Crystal	Theory	Schottky barrier for electrons against GaN(10−10) by r2SCAN with HSE06's edges [eV]	Schottky barrier for holes against GaN(10−10) by r2SCAN with HSE06's edges [eV]
rock salt NTi	r2SCAN with HSE06's edges	1.09	2.11